| formula | symmetry | case | method | remark | result |
|---|---|---|---|---|---|
| monoclinic Ti₂Te | C2/m | - | r²SCAN | - | nearest neighbours (Ti–Ti) 2.73 Å; nearest neighbours (Ti–Te) 2.75 Å |
| monoclinic K₂AgUCl₈ | P2/m | - | r²SCAN+U | - | mean Bader charge (K) 0.88 e; mean Bader charge (Ag) 0.56 e; mean Bader charge (U) 2.55 e; mean Bader charge (Cl) -0.61 e |
| BaSn(PO4)2 | C2/m | interstitial O, in the growth that favours it most | r²SCAN with HSE06 band edges | - | formation energy with Fermi level at valence band top (charge +2) 1.69 eV; formation energy with Fermi level at valence band top (charge +1) 1.51 eV; formation energy with Fermi level at valence band top (charge 0) 3.67 eV; formation energy with Fermi level at valence band top (charge -1) 6.82 eV; formation energy with Fermi level at valence band top (charge -2) 10.15 eV |
| orthorhombic ErIrGe | Pnma | - | r²SCAN | - | mean energy of a set of vacancies 2.01 eV |
| Pt5Ga3 | Pbam | - | r²SCAN | - | colour CIELAB (L*) 81; colour CIELAB (a*) 1; colour CIELAB (b*) 4; colour CIELAB (C*) 4 |
| orthorhombic WMo₂GaB₃ | Cmcm | - | r²SCAN | - | volume 10.8 Å³ per atom |
| melt-quenched amorphous Si₀.₆₇Y₀.₃₃O₁.₁₃₈N₀.₄₆₅ | - | - | HSE06 | a learned potential made the glass | calculated gap with tail states 4.470 eV |
| Hg3ZnSe2Te2 | Pmm2 | - | PET-OMat-S (machine-learned potential) | - | lowest optical phonon at the zone centre (negative if imaginary) 20.25 cm⁻¹; mean lattice thermal conductivity at 300 K 0.660 W/(m K); mean lattice thermal conductivity at 300 K with a single isotope of each element 0.661 W/(m K) |